Computed values

- NbGe in P2<sub>1</sub>3: DFT (r2SCAN) dω/dP of the highest-frequency phonon 2.8 cm-1/GPa, −d ln ω<sub>max</sub>/d ln V 1.63, lowest mode gamma of vibrations at 50 cm-1 or higher 1.0, bulk modulus 170 GPa
- 3R-silver aluminum oxide: DFT (r2SCAN) dω/dP of the highest-frequency phonon 4.9 cm-1/GPa, −d ln ω<sub>max</sub>/d ln V 1.18, lowest mode gamma of vibrations at 50 cm-1 or higher -1.2, bulk modulus 172 GPa
- half-Heusler RuVSb in F-43m: DFT (r2SCAN) dω/dP of the highest-frequency phonon 2.6 cm-1/GPa, −d ln ω<sub>max</sub>/d ln V 1.92, lowest mode gamma of vibrations at 50 cm-1 or higher 1.92, bulk modulus 176 GPa
- lutetium pyrogermanate (Lu<sub>2</sub>Ge<sub>2</sub>O<sub>7</sub>) in C2/m: DFT (r2SCAN) dω/dP of the highest-frequency phonon 5.1 cm-1/GPa, −d ln ω<sub>max</sub>/d ln V 0.72, lowest mode gamma of vibrations at 50 cm-1 or higher -9.9, bulk modulus 139 GPa
- LaIr3Ge2 in P6/mmm: DFT (r2SCAN) dω/dP of the highest-frequency phonon 2.8 cm-1/GPa, −d ln ω<sub>max</sub>/d ln V 2.05, lowest mode gamma of vibrations at 50 cm-1 or higher -0.1, bulk modulus 192 GPa
- Y<sub>2</sub>BaS<sub>4</sub> in Pnma: r2SCAN+rVV10 dω/dP of the highest-frequency phonon 5.2 cm-1/GPa, −d ln ω<sub>max</sub>/d ln V 1.00, lowest mode gamma of vibrations at 50 cm-1 or higher -0.9, bulk modulus 65 GPa
- Sr<sub>3</sub>ScB<sub>3</sub>O<sub>9</sub> in R-3: DFT (r2SCAN) dω/dP of the highest-frequency phonon 6.6 cm-1/GPa, −d ln ω<sub>max</sub>/d ln V 0.44, lowest mode gamma of vibrations at 50 cm-1 or higher -0.09, bulk modulus 87 GPa
- tetragonal pentatantalum trisilicide: DFT (r2SCAN) dω/dP of the highest-frequency phonon 3.1 cm-1/GPa, −d ln ω<sub>max</sub>/d ln V 1.47, lowest mode gamma of vibrations at 50 cm-1 or higher 1.2, bulk modulus 230 GPa
- CdAg<sub>2</sub>SiSeS<sub>3</sub> in Cm: DFT (r2SCAN) dω/dP of the highest-frequency phonon 9.4 cm-1/GPa, −d ln ω<sub>max</sub>/d ln V 1.12, lowest mode gamma of vibrations at 50 cm-1 or higher 0.1, bulk modulus 59 GPa